formula, space group, case, theory, remark, result
Br5 Cl7 Sr6, Amm2, -, DFT-HSE06, -, calculated band gap 6.1 eV
B1 Ca2 H1 N2, Pnma, -, DFT-r2SCAN, -, ⟨V_Bader⟩(Ca) 12.9 Å3; ⟨V_Bader⟩(B) 3.5 Å3; ⟨V_Bader⟩(N) 20.3 Å3; ⟨V_Bader⟩(H) 13.3 Å3
a-Al0.81Hf0.19O1.595, -, -, r2SCAN with HSE06's shift, a learned potential made the glass, calculated band gap energy by the Tauc method 5.869 eV; n (λ = 633 nm) 1.769
CuInZrS3, Cmcm, -, r2SCAN + spin-orbit coupling, "The undoped crystal's own electrons and holes change the coefficient by 10 μV/K or more up to 10¹⁸ per cm³ at 600 K and up to 10¹⁹ at 900 K, and the second set's often at heavier doping and lower temperature too. Those values hang on the gap, and on giving electrons and holes the same relaxation time. r2SCAN usually makes a gap too narrow. HSE06 gives these bands a gap of 1.14 eV", intrinsic thermopower at 600 K with a scattering rate proportional to the density of states 344 μV/K; intrinsic thermopower at 900 K with a scattering rate proportional to the density of states 199 μV/K
CuAuIn2Te4, I-42m, at 300 K, r2SCAN+rVV10, -, phonon thermal conductivity 0.86 W/(m·K); lattice thermal conductivity without isotope scattering 0.87 W/(m·K); lattice contribution to the thermal conductivity with 100 nm grains 0.69 W/(m·K); thermal diffusivity due to phonons 0.67 mm²/s; constant-volume heat capacity 1.29 MJ/(m³ K); heat-capacity-weighted anharmonic linewidth (% of frequency) 5.5
spinel CdMn2O4, -, "u: 10.0, double counting: following, bands: pbesol, kelvin: 600", PBEsol+DMFT at 600 K with U = 10 eV, -, "smaller of the magnetic-ion shares of the valence and conduction band edge states in DMFT, taken as 0 when no gap exists or a wide band sets it 61 %"
Co0.5Rh1.5MnGe, Fm-3m, disordered solid solution, DFT-r2SCAN, -, atomic volume 13 Å3/atom
Bi2 In2 Sc5, Cmce, -, r2SCAN+rVV10, -, calculated electronic band gap E_g with SOC included 0.00 eV
osarsite (OsAsS), -, -, r2SCAN shifted to the HSE06 gap, -, calculated absorption onset relative to the band gap 0.25 eV; threshold energy for direct absorption of 10 per micrometer 2.26 eV; direct absorption coefficient at 589 nm 0.00 per μm; ideal PCE at 0.5 μm absorber thickness (direct transitions only) 16.7 %
MnCrTi3(PO4)6, P1, -, r2SCAN+U, -, second-order elastic constant C24 14.3 GPa; second-order elastic constant C25 -2.7 GPa; second-order elastic constant C26 9.6 GPa; second-order elastic constant C34 15.6 GPa; second-order elastic constant C35 -0.9 GPa; second-order elastic constant C36 3.4 GPa
As1 Rh1 Zr1, F-43m, -, DFT-PBEsol, -, wavenumber of the lowest-lying optical phonon at the Brillouin zone centre (negative if imaginary) 196.8 cm-1; one-third of the trace of the high-frequency dielectric tensor 16.77; polarization-averaged long-wavelength refractive index 4.095; extraordinary minus ordinary refractive index 0.000
Mn2 O9 P2, Pnma, -, r2SCAN+U, -, occupation n_3d per Mn atom 4.8; centroid of the occupied Mn 3d PDOS (E_VBM = 0) -4.20 eV; occupation n_3p per P atom 1.0; centroid of the occupied P 3p PDOS (E_VBM = 0) -5.26 eV; occupation n_2p per O atom 4.9; centroid of the occupied O 2p PDOS (E_VBM = 0) -3.09 eV
Al1 In1 Ir1 O6, P-31c, -, DFT-r2SCAN, -, occupation n_5d per Ir atom 6.1; centroid of the occupied Ir 5d PDOS (E_VBM = 0) -4.85 eV; occupation n_2p per O atom 4.9; centroid of the occupied O 2p PDOS (E_VBM = 0) -3.33 eV
Ti1 W2, P-3m1, -, DFT-r2SCAN, -, ρ × λ (worst axis) 9.86 ×10⁻¹⁶ Ω m²
"a-SiH (atomic ratio Si:H = 50:50, density 2.073 g/cm³)", -, -, r2SCAN+rVV10, a learned potential made the glass; this method failed its lab check; its conductivities tend to be low, "thermal conductivity (Allen-Feldman, 100 K) 0.347 W/(m·K); thermal conductivity (Allen-Feldman, 150 K) 0.439 W/(m·K); thermal conductivity (Allen-Feldman, 200 K) 0.504 W/(m·K); thermal conductivity (Allen-Feldman, 250 K) 0.551 W/(m·K); thermal conductivity (Allen-Feldman, 400 K) 0.630 W/(m·K); thermal conductivity (Allen-Feldman, 500 K) 0.655 W/(m·K)"
In4 La3 Sr1, P4/mmm, -, DFT-r2SCAN, -, Sr-4d N(E_F) per eV per Sr atom 0.42; La-5d N(E_F) per eV per La atom 0.93; La-4f N(E_F) per eV per La atom 0.072; In-5s N(E_F) per eV per In atom 0.021; In-5p N(E_F) per eV per In atom 0.34